Simulation summary

With r²SCAN with spin–orbit coupling, we obtain for monoclinic Ag2CO3 (remark: The undoped crystal's own electrons and holes change the coefficient by 10 μV/K or more up to 10¹⁸ per cm³ at 600 K and up to 10¹⁹ at 900 K, and the second set's often at heavier doping and lower temperature too. Those values hang on the gap, and on giving electrons and holes the same relaxation time. r2SCAN usually makes a gap too narrow. HSE06 gives these bands a gap of 1.87 eV) an intrinsic thermopower at 600 K with a scattering rate proportional to the density of states of -617 μV K⁻¹ and an intrinsic thermopower at 900 K with a scattering rate proportional to the density of states of -427 μV K⁻¹.
Calculations on sulvanite Cu3NbTe4 (P-43m, cubic) with r²SCAN with spin–orbit coupling (remark: The undoped crystal's own electrons and holes change the coefficient by 10 μV/K or more up to 10¹⁸ per cm³ at 900 K, and the second set's often at heavier doping and lower temperature too. Those values hang on the gap, and on giving electrons and holes the same relaxation time. r2SCAN usually makes a gap too narrow. HSE06 gives these bands a gap of 1.41 eV) yield an intrinsic thermopower at 600 K with a scattering rate proportional to the density of states of 744 μV K⁻¹ and an intrinsic thermopower at 900 K with a scattering rate proportional to the density of states of 494 μV K⁻¹.
Calculations on CaAuScSe3 (P21/m) with HSE06 with spin–orbit coupling yield an intrinsic thermopower at 300 K with a scattering rate proportional to the density of states of -183 μV K⁻¹, an intrinsic thermopower at 600 K with a scattering rate proportional to the density of states of -92 μV K⁻¹ and an intrinsic thermopower at 900 K with a scattering rate proportional to the density of states of -50 μV K⁻¹.
Calculations on Bi2Cu2O2SeTe (P4mm, tetragonal) with r²SCAN with spin–orbit coupling (remark: The undoped crystal's own electrons and holes change the coefficient by 10 μV/K or more up to 10²⁰ per cm³ at 300 K, up to 10²⁰ at 600 K and up to 10²¹ at 900 K, and the second set's often at heavier doping and lower temperature too. Those values, of which some even have their sign reversed, hang on the gap, and on giving electrons and holes the same relaxation time. r2SCAN can close a real gap. HSE06 gives these bands a gap of 0.24 eV) yield an intrinsic thermopower at 600 K with a scattering rate proportional to the density of states of -78 μV K⁻¹ and an intrinsic thermopower at 900 K with a scattering rate proportional to the density of states of -61 μV K⁻¹.
Calculations on 6-MnP4 with r²SCAN with spin–orbit coupling (remark: The undoped crystal's own electrons and holes change the coefficient by 10 μV/K or more up to 10¹⁸ per cm³ at 600 K and up to 10¹⁹ at 900 K, and the second set's often at heavier doping and lower temperature too. Those values hang on the gap, and on giving electrons and holes the same relaxation time. r2SCAN usually makes a gap too narrow) yield an intrinsic thermopower at 600 K with a scattering rate proportional to the density of states of 378 μV K⁻¹ and an intrinsic thermopower at 900 K with a scattering rate proportional to the density of states of 217 μV K⁻¹.
Calculations on AsCu3S2Se2 (C2, monoclinic) with r²SCAN with spin–orbit coupling (remark: The undoped crystal's own electrons and holes change the coefficient by 10 μV/K or more up to 10²¹ per cm³ at 300 K, up to 10²¹ at 600 K and up to 10²¹ at 900 K, and the second set's often at heavier doping and lower temperature too. Those values hang on the overlap, and on giving electrons and holes the same relaxation time. r2SCAN can close a real gap. HSE06 gives these bands a gap of 0.21 eV) yield an intrinsic thermopower at 300 K with a scattering rate proportional to the density of states of 4 μV K⁻¹, an intrinsic thermopower at 600 K with a scattering rate proportional to the density of states of 8 μV K⁻¹ and an intrinsic thermopower at 900 K with a scattering rate proportional to the density of states of 11 μV K⁻¹.
With r²SCAN with spin–orbit coupling, we obtain for As3AuSn2 (Cc, monoclinic) (remark: The undoped crystal's own electrons and holes change the coefficient by 10 μV/K or more up to 10²⁰ per cm³ at 300 K, up to 10²⁰ at 600 K and up to 10²¹ at 900 K, and the second set's often at heavier doping and lower temperature too. Those values, of which some even have their sign reversed, hang on the overlap, and on giving electrons and holes the same relaxation time. r2SCAN can close a real gap. HSE06 gives these bands no gap) an intrinsic thermopower at 300 K with a scattering rate proportional to the density of states of -21 μV K⁻¹, an intrinsic thermopower at 600 K with a scattering rate proportional to the density of states of -37 μV K⁻¹ and an intrinsic thermopower at 900 K with a scattering rate proportional to the density of states of -43 μV K⁻¹.
With HSE06, we obtain for HoP5 (P21/m, monoclinic) an intrinsic thermopower at 300 K with a scattering rate proportional to the density of states of -360 μV K⁻¹, an intrinsic thermopower at 600 K with a scattering rate proportional to the density of states of -348 μV K⁻¹ and an intrinsic thermopower at 900 K with a scattering rate proportional to the density of states of -318 μV K⁻¹.
With r²SCAN with spin–orbit coupling, we obtain for AsILi6S5 (Cc, monoclinic) an intrinsic thermopower at 900 K with a scattering rate proportional to the density of states of -928 μV K⁻¹.
Calculations on Ag2As3 (C2/m, monoclinic) with r²SCAN with spin–orbit coupling (remark: The undoped crystal's own electrons and holes change the coefficient by 10 μV/K or more up to 10¹⁹ per cm³ at 600 K and up to 10²⁰ at 900 K, and the second set's often at heavier doping and lower temperature too. Those values, of which some even have their sign reversed, hang on the gap, and on giving electrons and holes the same relaxation time. r2SCAN usually makes a gap too narrow. HSE06 gives these bands a gap of 0.75 eV) yield an intrinsic thermopower at 300 K with a scattering rate proportional to the density of states of -680 μV K⁻¹, an intrinsic thermopower at 600 K with a scattering rate proportional to the density of states of -370 μV K⁻¹ and an intrinsic thermopower at 900 K with a scattering rate proportional to the density of states of -260 μV K⁻¹.
With r²SCAN with spin–orbit coupling, we obtain for Cu2P2Zr (P-3m1, trigonal) (remark: The undoped crystal's own electrons and holes change the coefficient by 10 μV/K or more up to 10²¹ per cm³ at 300 K, up to 10²¹ at 600 K and up to 10²¹ at 900 K, and the second set's often at heavier doping and lower temperature too. Those values, of which some even have their sign reversed, hang on the overlap, and on giving electrons and holes the same relaxation time. r2SCAN can close a real gap. HSE06 gives these bands no gap) an intrinsic thermopower at 300 K with a scattering rate proportional to the density of states of 2 μV K⁻¹, an intrinsic thermopower at 600 K with a scattering rate proportional to the density of states of 7 μV K⁻¹ and an intrinsic thermopower at 900 K with a scattering rate proportional to the density of states of 12 μV K⁻¹.
With r²SCAN with spin–orbit coupling, we obtain for Al2Cu3GaSe6 (C2, monoclinic) (remark: The undoped crystal's own electrons and holes change the coefficient by 10 μV/K or more up to 10¹⁸ per cm³ at 900 K, and the second set's often at heavier doping and lower temperature too. Those values hang on the gap, and on giving electrons and holes the same relaxation time. r2SCAN usually makes a gap too narrow. HSE06 gives these bands a gap of 1.87 eV) an intrinsic thermopower at 600 K with a scattering rate proportional to the density of states of -919 μV K⁻¹ and an intrinsic thermopower at 900 K with a scattering rate proportional to the density of states of -597 μV K⁻¹.
With r²SCAN with spin–orbit coupling, we obtain for antiperovskite NPSr3 (Pm-3m, cubic) (remark: The undoped crystal's own electrons and holes change the coefficient by 10 μV/K or more up to 10¹⁸ per cm³ at 900 K, and the second set's often at heavier doping and lower temperature too. Those values hang on the gap, and on giving electrons and holes the same relaxation time. r2SCAN usually makes a gap too narrow. HSE06 gives these bands a gap of 1.29 eV) an intrinsic thermopower at 600 K with a scattering rate proportional to the density of states of -416 μV K⁻¹ and an intrinsic thermopower at 900 K with a scattering rate proportional to the density of states of -319 μV K⁻¹.
With HSE06 with spin–orbit coupling, we obtain for GeTeTh (I4/mmm, tetragonal) an intrinsic thermopower at 600 K with a scattering rate proportional to the density of states of 11 μV K⁻¹.
With r²SCAN with spin–orbit coupling, we obtain for O2SeSr2TeZn2 (P3m1, trigonal) an intrinsic thermopower at 600 K with a scattering rate proportional to the density of states of -710 μV K⁻¹ and an intrinsic thermopower at 900 K with a scattering rate proportional to the density of states of -476 μV K⁻¹.
With r²SCAN with spin–orbit coupling, we obtain for CdGeN2 (Pna21) an intrinsic thermopower at 900 K with a scattering rate proportional to the density of states of -718 μV K⁻¹.